Calculated properties

Compound	Symmetry	Functional	Energy separation between the two highest valence bands [eV]
RaBe2As2	I4/mmm	r²SCAN	0.00
C9H14N3O10S3Sm	P-1	r²SCAN+rVV10	0.05
SrNbO2N	P4_2/mcm	r²SCAN	0.00
RbTl3Cl4	Cmmm	r²SCAN+rVV10	0.82
BaInP	P3m1	r²SCAN+rVV10	1.56
Ca2AsCl	C2/c	r²SCAN+rVV10	0.16
NaAlP	C2/m	r²SCAN	1.26
Rb3KMg2Cl8	P-3m1	r²SCAN+rVV10	0.00
Er2O2(CN2)	P-3m1	r²SCAN	0.00